Calculated properties

AM05 gives orthorhombic Te1 Ti1 (Cmcm) a unit cell volume of 166.8 Å³, a number of atoms in the cell of 8 and a volume per atom of 20.85 Å³. r²SCAN predicts that orthorhombic Ge1 O8 Si2 Sn1 (Imm2) has a unit cell volume of 221.9 Å³ and a number of formula units Z of 2. PBE+D3(BJ) gives Ge2SeS3 (Cm) a volume of the unit cell of 313.3 Å³ and a number of atoms in the cell of 12. r²SCAN predicts that tetragonal B1 Cs1 N2 Na2 (I4/mmm) has a unit cell volume (12 atoms) of 199.3 Å³. r²SCAN gives tetragonal C1 Mg1 N2 (I-42d) a unit-cell volume of 441.3 Å³ and a number of formula units Z of 8. vdW-DF gives cubic SrTiO$_{3}$ a cell volume (Z = 1) of 62.99 Å³ and a volume per atom of 12.60 Å³. PET-OMAD-S (machine-learned potential) predicts that tetragonal Si1 Ti1 Zr1 (P4/nmm) has a unit cell volume of 103.3 Å³, a number of formula units Z of 2 and a volume per atom of 17.22 Å³. PBEsol predicts that cubic Al1 N1 (Fm-3m) has a unit cell volume of 66.13 Å³, a number of atoms in the cell of 8 and a volume per atom of 8.267 Å³. r2SCAN+rVV10 predicts that monoclinic C$_{7}$H$_{11}$N$_{3}$O (P2$_{1}$/m) has a cell volume (Z = 2) of 378.4 Å³. r2SCAN+rVV10+SOC gives orthorhombic Ge1 Si1 (Iba2) a cell volume V of 310.6 Å³ and a number of formula units Z of 8. PET-OMAD-S (machine-learned potential) predicts that Pt3Ag5 (R-3m) has a conventional cell volume (hexagonal axes) of 379.6 Å³ and a number of atoms in the cell of 24. r²SCAN predicts that trigonal Rh3 Sc1 Zn2 (P-3m1) has a unit-cell volume of 85.38 Å³ and a number of atoms in the cell of 6.